Calculated properties

| formula | symmetry | method | result |
|---|---|---|---|
| monoclinic Li2NpZr2S6 (lithium neptunium zirconium sulfide) | C2/m | DFT-r2SCAN | neptunium 6d occupation number per atom 2.2; neptunium 5f occupation number per atom 4.1; occupied Np 5f band center relative to the Fermi level -1.38 eV; zirconium 4d occupation number per atom 2.7; sulfur 3p occupation number per atom 4.7; occupied S 3p band center relative to the Fermi level -4.14 eV |
| rhombohedral MnCr2TiO6 (manganese chromium titanium oxide) | R3 | r²SCAN+U | manganese 3d occupation number per atom 5.2; DOS-weighted average of E − E_VBM over occupied Mn 3d states -2.34 eV; chromium 3d occupation number per atom 4.1; DOS-weighted average of E − E_VBM over occupied Cr 3d states -2.74 eV; titanium 3d occupation number per atom 1.9; DOS-weighted average of E − E_VBM over occupied Ti 3d states -4.47 eV |
| monoclinic Tl2Sn2S3 (thallium tin sulfide) | C2/c | r²SCAN+rVV10 | thallium 6s occupation number per atom 1.8; DOS-weighted average of E − E_VBM over occupied Tl 6s states -4.59 eV; thallium 6p occupation number per atom 1.1; tin 5s occupation number per atom 1.7; DOS-weighted average of E − E_VBM over occupied Sn 5s states -5.57 eV; tin 5p occupation number per atom 1.8 |
| tetragonal Sc2ZrAlO (scandium zirconium aluminum oxide) | P4/mmm | DFT-r2SCAN | oxygen 2p occupation number per atom 4.9; occupied O 2p band center relative to the Fermi level -7.16 eV |
| δ-Y2S3 | P21/m | DFT-r2SCAN | yttrium 4d occupation number per atom 1.7; sulfur 3p occupation number per atom 4.8; DOS-weighted average of E − E_VBM over occupied S 3p states -2.10 eV |
| monoclinic Na2CeUCl8 (sodium cerium uranium chloride) | P2/m | r²SCAN+U | chlorine 3p occupation number per atom 5.5; DOS-weighted average of E − E_VBM over occupied Cl 3p states -3.92 eV |
| tetragonal Sr-Mg-In compound Sr4Mg3In | P4/mmm | DFT-r2SCAN | indium 5s occupation number per atom 1.7; occupied In 5s band center relative to the Fermi level -5.05 eV; indium 5p occupation number per atom 3.0; occupied In 5p band center relative to the Fermi level -1.09 eV |
| triclinic C16H11NOS2 | P-1 | r²SCAN+rVV10 | carbon 2p occupation number per atom 2.8; DOS-weighted average of E − E_VBM over occupied C 2p states -4.53 eV; hydrogen 1s occupation number per atom 0.7; DOS-weighted average of E − E_VBM over occupied H 1s states -5.55 eV; oxygen 2p occupation number per atom 4.5; DOS-weighted average of E − E_VBM over occupied O 2p states -3.68 eV |